| Compound | Space group | Theory | Remark | Result | lab value |
|---|---|---|---|---|---|
| K2CaZrSe4 | P2/m | r2SCAN+rVV10 | - | energy above hull 22 meV/atom; cohesive energy 4.38 eV/atom; density 3.96 g/cm³ | - |
| Rb3CePa2Te6 | C2/m | r2SCAN+rVV10 | - | energy above hull 27 meV/atom; cohesive energy 4.26 eV/atom; density 5.85 g/cm³; formation energy with spin-orbit coupling -1.282 eV/atom | - |
| YVSe4 | P-1 | r2SCAN+rVV10 | - | energy above hull 119 meV/atom; cohesive energy 4.59 eV/atom; density 4.58 g/cm³ | - |
| BaZr(IO3)6 | P-1 | r²SCAN | - | energy above hull 0.0 meV/atom; cohesive energy 3.53 eV/atom; density 4.83 g/cm³; formation energy with spin-orbit coupling -0.962 eV/atom | - |
| Dy3NTe3 | P2_1/c | r2SCAN+rVV10 | 4f levels left out | energy above hull 0.0 meV/atom; density 7.54 g/cm³; formation energy with spin-orbit coupling -1.781 eV/atom | - |
| Cs2Mn3S4 | Ibam | r2SCAN+rVV10 | - | energy above hull 0.0 meV/atom; cohesive energy 4.04 eV/atom; density 4.00 g/cm³ | density = 3.83 g/cm³ (orthorhombic, single crystal, pycnometry) |
| Rb3HTe | Pm-3m | r2SCAN+rVV10 | - | energy above hull 0.0 meV/atom; cohesive energy 2.33 eV/atom; density 3.75 g/cm³; formation energy with spin-orbit coupling -0.858 eV/atom | - |
| K3CuF6 | P2_1/c | r²SCAN | - | energy above hull 0.0 meV/atom; cohesive energy 3.74 eV/atom; density 3.07 g/cm³ | - |
| TlMgNpCl6 | P-31c | r2SCAN+U | - | energy above hull 55 meV/atom; density 3.97 g/cm³ | - |
| Ba6As2PN | P21/c | r2SCAN+rVV10 | - | energy above hull 54 meV/atom; cohesive energy 3.92 eV/atom; density 4.84 g/cm³ | - |
| Ba2LaGaS5 | Cmc21 | r2SCAN+rVV10 | - | energy above hull 44 meV/atom; cohesive energy 5.07 eV/atom; density 4.36 g/cm³ | - |
| Ba2AmTaO6 | R-3 | r²SCAN | - | energy above hull 0.0 meV/atom; cohesive energy 6.40 eV/atom; density 8.41 g/cm³; formation energy with spin-orbit coupling -3.280 eV/atom | - |